crystal & symmetry & method & result \\
\hline
ScZr$_2$Fe & Imm2 & DFT (r2SCAN) & electronic DOS at the Fermi energy 0.68 per eV per atom \\
HfZrMoPd & P4mm & DFT (r2SCAN) & n(Pd 4d) per atom summed over filled states 9.2; barycentre of the filled part of the Pd 4d band referenced to the Fermi energy -3.83 eV \\